{"compound": "Hf2Nb3N5", "space_group": "P-6m2", "method": "DFT (LDA)", "unit cell volume [Å³]": 108.2, "number of atoms in the cell": 10}
{"compound": "AgMnO₂", "space_group": "C2/m", "method": "DFT (r2SCAN)", "remark": "not the ground state", "unit-cell volume [Å³]": 100.3, "number of atoms in the cell": 8, "volume per atom [Å³]": 12.53}
{"compound": "yttrium vanadate", "space_group": "I4₁/amd", "method": "r2SCAN0", "volume of the unit cell (Z = 4) [Å³]": 314.2}
{"compound": "Rh₇Zn", "space_group": "Fm3̄m", "method": "r2SCAN+SOC", "unit cell volume (32 atoms) [Å³]": 437.5}
{"compound": "Ba₃TaS₆", "space_group": "C2/m", "method": "DFT (r2SCAN)", "unit cell volume (20 atoms) [Å³]": 579.1}
{"compound": "La₂YGa₃O₉", "space_group": "P3c1", "method": "DFT (r2SCAN)", "cell volume [Å³]": 346.2, "number of formula units Z": 2}
{"compound": "Sb₂AsSe₂", "space_group": "C2/m", "method": "rev-vdW-DF2", "cell volume V [Å³]": 524.9, "number of atoms in the cell": 20}
{"compound": "CsMgBi", "space_group": "P4/nmm", "method": "revTPSS", "volume of the conventional unit cell [Å³]": 233.3, "number of atoms in the cell": 6}
{"compound": "NaTh₃", "space_group": "Pm3̄m", "method": "r2SCAN+SOC", "volume of the unit cell (4 atoms) [Å³]": 128.3}
{"compound": "MoSTe", "space_group": "Pm", "method": "rev-vdW-DF2", "unit cell volume [Å³]": 261.2, "number of atoms in the cell": 12}
{"compound": "Pb₆TeS₂Se₃", "space_group": "Cm", "method": "DFT (r2SCAN)", "cell volume (Z = 2) [Å³]": 733.3}
{"compound": "Ti₃SnC", "space_group": "Pm3̄m", "method": "SG4", "unit cell volume (Z = 1) [Å³]": 74.00, "volume per atom [Å³]": 14.80}
{"compound": "Ga₄BP₅", "space_group": "R3m", "method": "HSE12", "cell volume (hexagonal axes) [Å³]": 555.9, "number of atoms in the cell": 30, "volume per atom [Å³]": 18.53}
{"compound": "Ti₈ZnSb₂", "space_group": "C2/m", "method": "MACE-MPA-0 (machine-learned potential)", "cell volume V (22 atoms) [Å³]": 386.9, "volume per atom [Å³]": 17.58}
{"compound": "Sn₂PtSe₆", "space_group": "P3̄m1", "method": "BEEF-vdW", "cell volume V [Å³]": 249.5, "number of formula units Z": 1}
{"compound": "LaScSnO5", "space_group": "P21/c", "method": "r2SCAN+rVV10", "volume of the unit cell (32 atoms) [Å³]": 411.5}
{"compound": "GaP", "space_group": "R-3m", "method": "MACE-MPA-0 (machine-learned potential)", "volume of the conventional unit cell (hexagonal axes, 12 atoms) [Å³]": 247.8}
{"compound": "B22P3S4", "space_group": "P-3m1", "method": "DFT (r2SCAN)", "unit cell volume (Z = 2) [Å³]": 607.8}
{"compound": "RhSn₂", "space_group": "Cmce", "method": "hybrid DFT (HSE06)", "unit-cell volume (24 atoms) [Å³]": 485.9}
{"compound": "RbNaZnO2", "space_group": "C2/c", "method": "DFT (r2SCAN)", "unit cell volume (Z = 4) [Å³]": 313.0}
{"compound": "diamond cubic elemental silicon", "method": "DFT (LDA)", "volume of the unit cell [Å³]": 156.6, "number of atoms in the cell": 8, "volume per atom [Å³]": 19.57}
{"compound": "IrV₃O₉", "space_group": "P6̄c2", "method": "DFT (r2SCAN)", "unit cell volume [Å³]": 451.1, "number of formula units Z": 2}
{"compound": "SrRh2Ga2", "space_group": "I4/mmm", "method": "DFT (r2SCAN)", "unit-cell volume (Z = 2) [Å³]": 192.4}
{"compound": "LiMgHgBi", "space_group": "F4̄3m", "method": "SCAN+rVV10", "unit cell volume [Å³]": 348.2, "number of atoms in the cell": 16, "volume per atom [Å³]": 21.76}